UMg2K3S6 [No. 12] by r2SCAN => volume 23.9 Å³ per atom
Mo2WSe6 [No. 187], under biaxial strain of +1.5% in the (0001) plane by PET-OMAD-S+D3(BJ) (machine-learned potential) => volume 19.7 Å³ per atom
AlGa2As3 [No. 156], under biaxial strain of +1.2% in the (0001) plane by r2SCAN => volume 23.3 Å³ per atom
Mn2Ni3Si3 [Pnma] by r2SCAN => volume 12.2 Å³ per atom
Sc3K3TeSe5 [No. 8] by r2SCAN => volume 27.2 Å³ per atom
Sc6Si [No. 4] by r2SCAN => volume 23.0 Å³ per atom
Pt4Pd4Ga [I4/mmm] by HSEsol => volume 14.4 Å³ per atom
Y2O2Te [I4/mmm] by SevenNet-l3i5 (machine-learned potential) => volume 19.6 Å³ per atom